Fe2Pd2Pt in Immm / r2SCAN+SOC / magneto-crystalline anisotropy energy density K_MCA: 1.09 MJ/m³ / magnetic anisotropy ΔE: 0.24 meV per magnetic atom / magnetic hardness parameter √(K/(μ₀M_s²)): 0.94 / BH_max limit: 306 kJ/m³ / magnetization due to electron spin: 1.24 T
Ni3CrSe4 in P-43m / r2SCAN+SOC / magneto-crystalline anisotropy energy density K_MCA: -0.098 MJ/m³ / magnetic anisotropy ΔE: -0.032 meV per magnetic atom
Ir2MnGa in #123 / r2SCAN+SOC / magneto-crystalline anisotropy energy density K_MCA: 5.10 MJ/m³ / magnetic anisotropy ΔE: 1.8 meV per magnetic atom
WCrB2 in #38 / r2SCAN+SOC / magneto-crystalline anisotropy energy density K_MCA: 3.84 MJ/m³ / magnetic anisotropy ΔE: 0.91 meV per magnetic atom
FeCo7 in P4/mmm / r2SCAN+SOC / magneto-crystalline anisotropy energy density K_MCA: -0.38 MJ/m³ / magnetic anisotropy ΔE: -0.026 meV per magnetic atom / magnetization due to electron spin: 2.07 T
Co4Ni3Pt in #51 / r2SCAN+SOC / magneto-crystalline anisotropy energy density K_MCA: 1.73 MJ/m³ / magnetic anisotropy ΔE: 0.14 meV per magnetic atom / μ₀H_a: 3.3 T / magnetic hardness parameter √(K/(μ₀M_s²)): 1.12 / BH_max limit: 346 kJ/m³ / magnetization due to electron spin: 1.32 T
CrSnSe3 in #148 / r2SCAN+SOC / magneto-crystalline anisotropy energy density K_MCA: -0.065 MJ/m³ / magnetic anisotropy ΔE: -0.048 meV per magnetic atom / magnetization due to electron spin: 0.29 T
Sc3TaFe8 in #156 / r2SCAN+SOC / magneto-crystalline anisotropy energy density K_MCA: 1.45 MJ/m³ / magnetic anisotropy ΔE: 0.19 meV per magnetic atom / μ₀H_a: 3.8 T / magnetic hardness parameter √(K/(μ₀M_s²)): 1.39 / BH_max limit: 187 kJ/m³ / magnetization due to electron spin: 0.97 T